[r2SCAN] skutterudite EuRu4Sb12: cohesive energy = 3.77 eV per atom
[RPA] orthorhombic strontium tetraborate (space group Pmn21), using the r²SCAN-relaxed structure: cohesive energy = 6.30 eV per atom
[r2SCAN] hexagonal LaCu2 (space group P6/mmm): cohesive energy = 4.10 eV per atom
[r2SCAN] infinite-layer LaNiO2: cohesive energy = 6.02 eV per atom